Calculated properties

SrLaAgSe2S (Cmcm, No. 63) by r2SCAN+rVV10 shifted to the HSE06 gap => refractive index along the a axis at 589 nm 2.76, nb(589 nm) 2.74, refractive index at 589 nm for light polarized along c 2.70